Computed values

Task: estimate the LDA result for CuAu-ordered Ga₂PAs (space group P4̄m2).
Answer: conventional cell volume (4 atoms) 84.36 Å³ and volume per atom 21.09 Å³